Computed values

BeCu2SiS4 in I-42m / DFT (r2SCAN) / unit cell volume: 265.5 Å³ / number of formula units Z: 2
LiMgAlO3 in C2/m / DFT (r2SCAN) / unit cell volume: 201.6 Å³ / number of atoms in the cell: 24
TiTa2 in I4/mmm / DFT (PBEsol) / unit cell volume: 103.3 Å³ / number of atoms in the cell: 6
antifluorite Li2Se / DFT (LDA) / unit cell volume: 200.4 Å³ / number of atoms in the cell: 12
ordered AlP0.25As0.75 in Amm2 / GFN1-xTB (tight binding) / unit cell volume (16 atoms): 344.6 Å³
SiSn in Imm2 / SCAN+rVV10 / unit cell volume: 226.1 Å³ / number of formula units Z: 4
rhombohedral Bi2Se3 in R-3m / PET-OMat-S+D3(BJ) (machine-learned potential) / unit cell volume (hexagonal axes, 15 atoms): 425.4 Å³
Cs3SmSb2 in P-43m / r²SCAN+rVV10 / unit cell volume: 1320 Å³ / number of formula units Z: 4 / volume per atom: 55.00 Å³